Simulation summary

| Formula | Symmetry | Theory | Result |
|---|---|---|---|
| F₉Ti₄ | Pm3̄m | r2SCAN+U | density 4.29 g/cm³; energy above competing phases 197 meV/atom; states at Fermi level 0.78 per eV per atom |
| BiCa₂H | R3̄m | DFT (r2SCAN) | density 4.70 g/cm³; cohesive energy 2.83 eV/atom |
| ordered CaHf₀.₅Ti₀.₅O₃ | R3 | DFT (r2SCAN) | density 5.50 g/cm³; energy above competing phases 29 meV/atom; cohesive energy 6.75 eV/atom |
| Ni₂Se₁₂Ta₅ | C2/m | r2SCAN+rVV10 | density 7.73 g/cm³; energy above competing phases 15 meV/atom; cohesive energy 5.25 eV/atom; states at Fermi level 0.26 per eV per atom |
| H₄LuTi | P4/mmm | DFT (PBEsol) | density 7.415 g/cm³; mean distance to the nearest neighbour 1.966 Å; mean distance from Lu to its 8 nearest neighbours 2.112 Å; mean distance from Ti to its 8 nearest neighbours 1.937 Å |
| BaH₃Sr | P3m1 | DFT (r2SCAN) | density 3.77 g/cm³; cohesive energy 2.70 eV/atom; states at Fermi level 0.208 per eV per atom |
| CdI2-type CoO₂ | - | r2SCAN+U | density 4.80 g/cm³; energy above competing phases 188 meV/atom |
| PbRbSb | Imm2 | r2SCAN+rVV10 | density 6.11 g/cm³; energy above competing phases 21 meV/atom; cohesive energy 2.64 eV/atom |